Computed values

double perovskite TiCa2SiO6, p-type conduction by HSE06 + spin-orbit coupling → Seebeck coefficient α for a doping density of 1e+18/cm³ at 900 K 830 μV/K, Seebeck coefficient α for a doping density of 1e+19/cm³ at 900 K 632 μV/K, Seebeck coefficient α for a doping density of 1e+20/cm³ at 900 K 434 μV/K, Seebeck coefficient α for a doping density of 1e+21/cm³ at 900 K 239 μV/K
tetragonal Nb2Co2GaBi intermetallic (space group I-42d), conduction electrons by r2SCAN + spin-orbit coupling (remark: The undoped crystal's own electrons and holes change the coefficient by 10 μV/K or more up to 10¹⁹ per cm³ at 900 K, and the second set's often at heavier doping and lower temperature too. Those values hang on the gap, and on giving electrons and holes the same relaxation time. HSE06 gives these bands a gap of 1.25 eV) → Seebeck coefficient α for a doping density of 1e+18/cm³ at 900 K -402 μV/K, Seebeck coefficient α for a doping density of 1e+19/cm³ at 900 K -587 μV/K, Seebeck coefficient α for a doping density of 1e+20/cm³ at 900 K -402 μV/K, Seebeck coefficient α for a doping density of 1e+21/cm³ at 900 K -210 μV/K
orthorhombic cesium palladium selenide (Cs2Pd3Se4) (space group Fmmm), conduction electrons by HSE06 + spin-orbit coupling → Seebeck coefficient α for a doping density of 1e+18/cm³ at 900 K -742 μV/K, Seebeck coefficient α for a doping density of 1e+19/cm³ at 900 K -543 μV/K, Seebeck coefficient α for a doping density of 1e+20/cm³ at 900 K -345 μV/K, Seebeck coefficient α for a doping density of 1e+21/cm³ at 900 K -148 μV/K
orthorhombic lanthanum bismuth copper sulfide (La2BiCuS5) (space group Pnma), p-type conduction by r2SCAN + spin-orbit coupling (remark: The undoped crystal's own electrons and holes change the coefficient by 10 μV/K or more up to 10¹⁸ per cm³ at 900 K, and the second set's often at heavier doping and lower temperature too. Those values hang on the gap, and on giving electrons and holes the same relaxation time. r2SCAN usually makes a gap too narrow. HSE06 gives these bands a gap of 1.56 eV) → Seebeck coefficient α for a doping density of 1e+18/cm³ at 900 K 430 μV/K, Seebeck coefficient α for a doping density of 1e+19/cm³ at 900 K 556 μV/K, Seebeck coefficient α for a doping density of 1e+20/cm³ at 900 K 364 μV/K, Seebeck coefficient α for a doping density of 1e+21/cm³ at 900 K 172 μV/K
triclinic Sb16Se21S3 (space group P-1), conduction electrons by r2SCAN + spin-orbit coupling (remark: The undoped crystal's own electrons and holes change the coefficient by 10 μV/K or more up to 10¹⁸ per cm³ at 900 K, and the second set's often at heavier doping and lower temperature too. Those values hang on the gap, and on giving electrons and holes the same relaxation time. r2SCAN usually makes a gap too narrow) → Seebeck coefficient α for a doping density of 1e+18/cm³ at 900 K -599 μV/K, Seebeck coefficient α for a doping density of 1e+19/cm³ at 900 K -432 μV/K, Seebeck coefficient α for a doping density of 1e+20/cm³ at 900 K -236 μV/K, Seebeck coefficient α for a doping density of 1e+21/cm³ at 900 K -57 μV/K
tetragonal cadmium beryllium sulfide (CdBeS2) (space group P-4m2), p-type conduction by r2SCAN + spin-orbit coupling → Seebeck coefficient α for a doping density of 1e+18/cm³ at 900 K 714 μV/K, Seebeck coefficient α for a doping density of 1e+19/cm³ at 900 K 516 μV/K, Seebeck coefficient α for a doping density of 1e+20/cm³ at 900 K 321 μV/K, Seebeck coefficient α for a doping density of 1e+21/cm³ at 900 K 153 μV/K
orthorhombic bismuth indium oxide (BiInO3) (space group Pcca), p-type conduction by HSE06 + spin-orbit coupling → Seebeck coefficient α for a doping density of 1e+18/cm³ at 900 K 807 μV/K, Seebeck coefficient α for a doping density of 1e+19/cm³ at 900 K 609 μV/K, Seebeck coefficient α for a doping density of 1e+20/cm³ at 900 K 410 μV/K, Seebeck coefficient α for a doping density of 1e+21/cm³ at 900 K 212 μV/K
hexagonal lithium praseodymium germanide (LiPrGe) (space group P-62m), conduction electrons by HSE06 hybrid DFT → Seebeck coefficient α for a doping density of 1e+18/cm³ at 900 K -33 μV/K, Seebeck coefficient α for a doping density of 1e+19/cm³ at 900 K -39 μV/K, Seebeck coefficient α for a doping density of 1e+20/cm³ at 900 K -73 μV/K, Seebeck coefficient α for a doping density of 1e+21/cm³ at 900 K -33 μV/K
orthorhombic AlCuSeS (space group I2_12_12_1), p-type conduction by r2SCAN + spin-orbit coupling → Seebeck coefficient α for a doping density of 1e+18/cm³ at 900 K 807 μV/K, Seebeck coefficient α for a doping density of 1e+19/cm³ at 900 K 609 μV/K, Seebeck coefficient α for a doping density of 1e+20/cm³ at 900 K 412 μV/K, Seebeck coefficient α for a doping density of 1e+21/cm³ at 900 K 225 μV/K
orthorhombic barium platinum oxide (BaPtO2) (space group Cmcm), conduction electrons by r2SCAN + spin-orbit coupling (remark: The undoped crystal's own electrons and holes change the coefficient by 10 μV/K or more up to 10¹⁸ per cm³ at 900 K, and the second set's often at heavier doping and lower temperature too. Those values hang on the gap, and on giving electrons and holes the same relaxation time. r2SCAN usually makes a gap too narrow. HSE06 gives these bands a gap of 1.85 eV) → Seebeck coefficient α for a doping density of 1e+18/cm³ at 900 K -494 μV/K, Seebeck coefficient α for a doping density of 1e+19/cm³ at 900 K -402 μV/K, Seebeck coefficient α for a doping density of 1e+20/cm³ at 900 K -219 μV/K, Seebeck coefficient α for a doping density of 1e+21/cm³ at 900 K -115 μV/K
gamma-Mg2GeO4, conduction electrons by r2SCAN + spin-orbit coupling → Seebeck coefficient α for a doping density of 1e+18/cm³ at 900 K -504 μV/K, Seebeck coefficient α for a doping density of 1e+19/cm³ at 900 K -308 μV/K, Seebeck coefficient α for a doping density of 1e+20/cm³ at 900 K -132 μV/K
HfTi2Ni4As4 (space group Pm), holes by HSE06 + spin-orbit coupling → Seebeck coefficient α for a doping density of 1e+18/cm³ at 900 K 2 μV/K, Seebeck coefficient α for a doping density of 1e+19/cm³ at 900 K 2 μV/K, Seebeck coefficient α for a doping density of 1e+20/cm³ at 900 K 7 μV/K, Seebeck coefficient α for a doping density of 1e+21/cm³ at 900 K 33 μV/K
monoclinic calcium hafnium oxide (Ca2Hf3O8) (space group C2/m), p-type conduction by r2SCAN + spin-orbit coupling → Seebeck coefficient α for a doping density of 1e+18/cm³ at 900 K 834 μV/K, Seebeck coefficient α for a doping density of 1e+19/cm³ at 900 K 636 μV/K, Seebeck coefficient α for a doping density of 1e+20/cm³ at 900 K 438 μV/K, Seebeck coefficient α for a doping density of 1e+21/cm³ at 900 K 239 μV/K
tetragonal ThGeS (space group I4/mmm), p-type conduction by HSE06 + spin-orbit coupling → Seebeck coefficient α for a doping density of 1e+18/cm³ at 900 K 57 μV/K, Seebeck coefficient α for a doping density of 1e+19/cm³ at 900 K 56 μV/K, Seebeck coefficient α for a doping density of 1e+20/cm³ at 900 K 54 μV/K
tetragonal CuPS3 (space group P4_2/mnm), p-type conduction by r2SCAN + spin-orbit coupling (remark: The undoped crystal's own electrons and holes change the coefficient by 10 μV/K or more up to 10¹⁸ per cm³ at 900 K, and the second set's often at heavier doping and lower temperature too. Those values hang on the gap, and on giving electrons and holes the same relaxation time. r2SCAN usually makes a gap too narrow) → Seebeck coefficient α for a doping density of 1e+18/cm³ at 900 K 772 μV/K, Seebeck coefficient α for a doping density of 1e+19/cm³ at 900 K 609 μV/K, Seebeck coefficient α for a doping density of 1e+20/cm³ at 900 K 412 μV/K, Seebeck coefficient α for a doping density of 1e+21/cm³ at 900 K 218 μV/K
tetragonal hafnium zirconium platinum antimonide (HfZr2Pt4Sb4) (space group I-42m), p-type conduction by r2SCAN + spin-orbit coupling (remark: The undoped crystal's own electrons and holes change the coefficient by 10 μV/K or more up to 10¹⁸ per cm³ at 900 K, and the second set's often at heavier doping and lower temperature too. Those values hang on the gap, and on giving electrons and holes the same relaxation time. HSE06 gives these bands a gap of 1.15 eV) → Seebeck coefficient α for a doping density of 1e+18/cm³ at 900 K 529 μV/K, Seebeck coefficient α for a doping density of 1e+19/cm³ at 900 K 516 μV/K, Seebeck coefficient α for a doping density of 1e+20/cm³ at 900 K 323 μV/K, Seebeck coefficient α for a doping density of 1e+21/cm³ at 900 K 144 μV/K
tetragonal copper cadmium oxide (Cu2CdO4) (space group I4_1/a), p-type conduction by r2SCAN + spin-orbit coupling (remark: The undoped crystal's own electrons and holes change the coefficient by 10 μV/K or more up to 10¹⁹ per cm³ at 600 K and up to 10²⁰ at 900 K, and the second set's often at heavier doping and lower temperature too. Those values, of which some even have their sign reversed, hang on the gap, and on giving electrons and holes the same relaxation time. r2SCAN usually makes a gap too narrow. HSE06 gives these bands a gap of 1.76 eV) → Seebeck coefficient α for a doping density of 1e+18/cm³ at 900 K -233 μV/K, Seebeck coefficient α for a doping density of 1e+19/cm³ at 900 K -158 μV/K, Seebeck coefficient α for a doping density of 1e+20/cm³ at 900 K 301 μV/K, Seebeck coefficient α for a doping density of 1e+21/cm³ at 900 K 225 μV/K
rhombohedral yttrium silver titanium sulfide (Y3Ag3TiS8) (space group R-3m), p-type conduction by HSE06 + spin-orbit coupling → Seebeck coefficient α for a doping density of 1e+18/cm³ at 900 K 729 μV/K, Seebeck coefficient α for a doping density of 1e+19/cm³ at 900 K 531 μV/K, Seebeck coefficient α for a doping density of 1e+20/cm³ at 900 K 333 μV/K, Seebeck coefficient α for a doping density of 1e+21/cm³ at 900 K 149 μV/K
cubic gallium aluminum arsenide (Ga7AlAs8) (space group F-43m), conduction electrons by r2SCAN + spin-orbit coupling → Seebeck coefficient α for a doping density of 1e+18/cm³ at 900 K -378 μV/K, Seebeck coefficient α for a doping density of 1e+19/cm³ at 900 K -233 μV/K, Seebeck coefficient α for a doping density of 1e+20/cm³ at 900 K -167 μV/K
orthorhombic calcium silver antimonide (CaAgSb) (space group Pnma), conduction electrons by HSE06 + spin-orbit coupling → Seebeck coefficient α for a doping density of 1e+18/cm³ at 900 K 13 μV/K, Seebeck coefficient α for a doping density of 1e+19/cm³ at 900 K -210 μV/K, Seebeck coefficient α for a doping density of 1e+20/cm³ at 900 K -248 μV/K, Seebeck coefficient α for a doping density of 1e+21/cm³ at 900 K -103 μV/K
Rb2P3 (space group Fmmm), electrons by r2SCAN + spin-orbit coupling (remark: The undoped crystal's own electrons and holes change the coefficient by 10 μV/K or more up to 10¹⁸ per cm³ at 900 K, and the second set's often at heavier doping and lower temperature too. Those values hang on the gap, and on giving electrons and holes the same relaxation time. r2SCAN usually makes a gap too narrow. HSE06 gives these bands a gap of 1.35 eV) → Seebeck coefficient α for a doping density of 1e+18/cm³ at 900 K -556 μV/K, Seebeck coefficient α for a doping density of 1e+19/cm³ at 900 K -440 μV/K, Seebeck coefficient α for a doping density of 1e+20/cm³ at 900 K -254 μV/K, Seebeck coefficient α for a doping density of 1e+21/cm³ at 900 K -118 μV/K
orthorhombic yttrium aluminum carbide (Y3AlC3) (space group Pmma), conduction electrons by HSE06 + spin-orbit coupling → Seebeck coefficient α for a doping density of 1e+18/cm³ at 900 K -3 μV/K, Seebeck coefficient α for a doping density of 1e+19/cm³ at 900 K -3 μV/K, Seebeck coefficient α for a doping density of 1e+20/cm³ at 900 K -2 μV/K
trigonal strontium zinc tantalum oxide (Sr3ZnTa2O9) (space group P-3m1), conduction electrons by r2SCAN + spin-orbit coupling → Seebeck coefficient α for a doping density of 1e+18/cm³ at 900 K -688 μV/K, Seebeck coefficient α for a doping density of 1e+19/cm³ at 900 K -491 μV/K, Seebeck coefficient α for a doping density of 1e+20/cm³ at 900 K -303 μV/K, Seebeck coefficient α for a doping density of 1e+21/cm³ at 900 K -156 μV/K
monoclinic indium tantalum oxide (InTa3O9) (space group P2_1/m), p-type conduction by HSE06 + spin-orbit coupling → Seebeck coefficient α for a doping density of 1e+18/cm³ at 900 K 841 μV/K, Seebeck coefficient α for a doping density of 1e+19/cm³ at 900 K 643 μV/K, Seebeck coefficient α for a doping density of 1e+20/cm³ at 900 K 444 μV/K, Seebeck coefficient α for a doping density of 1e+21/cm³ at 900 K 248 μV/K
TaMnFeGe (space group F-43m), holes by r2SCAN + spin-orbit coupling (remark: The undoped crystal's own electrons and holes change the coefficient by 10 μV/K or more up to 10¹⁸ per cm³ at 600 K and up to 10¹⁹ at 900 K, and the second set's often at heavier doping and lower temperature too. Those values hang on the gap, and on giving electrons and holes the same relaxation time. HSE06 gives these bands a gap of 1.21 eV) → Seebeck coefficient α for a doping density of 1e+18/cm³ at 900 K 208 μV/K, Seebeck coefficient α for a doping density of 1e+19/cm³ at 900 K 283 μV/K, Seebeck coefficient α for a doping density of 1e+20/cm³ at 900 K 303 μV/K, Seebeck coefficient α for a doping density of 1e+21/cm³ at 900 K 160 μV/K
orthorhombic barium aluminum oxide (BaAl2O4) (space group Ama2), conduction electrons by r2SCAN + spin-orbit coupling → Seebeck coefficient α for a doping density of 1e+18/cm³ at 900 K -540 μV/K, Seebeck coefficient α for a doping density of 1e+19/cm³ at 900 K -343 μV/K, Seebeck coefficient α for a doping density of 1e+20/cm³ at 900 K -160 μV/K
tetragonal copper indium gallium sulfide (Cu2InGaS4) (space group I-4), conduction electrons by HSE06 + spin-orbit coupling → Seebeck coefficient α for a doping density of 1e+18/cm³ at 900 K -422 μV/K, Seebeck coefficient α for a doping density of 1e+19/cm³ at 900 K -232 μV/K, Seebeck coefficient α for a doping density of 1e+20/cm³ at 900 K -86 μV/K
triclinic yttrium bismuth oxide (Y3BiO7) (space group P-1), p-type conduction by HSE06 + spin-orbit coupling → Seebeck coefficient α for a doping density of 1e+18/cm³ at 900 K 810 μV/K, Seebeck coefficient α for a doping density of 1e+19/cm³ at 900 K 612 μV/K, Seebeck coefficient α for a doping density of 1e+20/cm³ at 900 K 413 μV/K, Seebeck coefficient α for a doping density of 1e+21/cm³ at 900 K 217 μV/K
Ca2PN3 (space group Cmce), electrons by r2SCAN + spin-orbit coupling → Seebeck coefficient α for a doping density of 1e+18/cm³ at 900 K -679 μV/K, Seebeck coefficient α for a doping density of 1e+19/cm³ at 900 K -482 μV/K, Seebeck coefficient α for a doping density of 1e+20/cm³ at 900 K -294 μV/K, Seebeck coefficient α for a doping density of 1e+21/cm³ at 900 K -139 μV/K
orthorhombic yttrium molybdenum boride (YMoB4) (space group Pbam), p-type conduction by HSE06 + spin-orbit coupling → Seebeck coefficient α for a doping density of 1e+19/cm³ at 900 K 151 μV/K, Seebeck coefficient α for a doping density of 1e+20/cm³ at 900 K 275 μV/K, Seebeck coefficient α for a doping density of 1e+21/cm³ at 900 K 109 μV/K
glaserite-type K3NaSe2O8 (space group P-3m1), p-type conduction by HSE06 + spin-orbit coupling (remark: The holes are so heavy that they may hop rather than move in bands, which the calculation assumes) → Seebeck coefficient α for a doping density of 1e+18/cm³ at 900 K 902 μV/K, Seebeck coefficient α for a doping density of 1e+19/cm³ at 900 K 703 μV/K, Seebeck coefficient α for a doping density of 1e+20/cm³ at 900 K 505 μV/K, Seebeck coefficient α for a doping density of 1e+21/cm³ at 900 K 306 μV/K
SrRh2(P2O7)2 (space group P-1), holes by r2SCAN + spin-orbit coupling → Seebeck coefficient α for a doping density of 1e+18/cm³ at 900 K 781 μV/K, Seebeck coefficient α for a doping density of 1e+19/cm³ at 900 K 583 μV/K, Seebeck coefficient α for a doping density of 1e+20/cm³ at 900 K 384 μV/K, Seebeck coefficient α for a doping density of 1e+21/cm³ at 900 K 187 μV/K